Simulation summary

| Compound | Space group | Method | Distance to the convex hull [meV/atom] | Mass per unit volume [g cm⁻³] |
|---|---|---|---|---|
| Ni3OF5 | P1 | r2SCAN+U | 68 | 4.81 |
| MgV4O10·4H2O | P-1 | r2SCAN+U | 0.0 | 2.61 |